Calculated properties

Crystal; Symmetry; Method; Cell volume V (10 atoms) [Å³]
hafnium molybdenum silicide Hf5MoSi4; #83; mBEEF; 168.4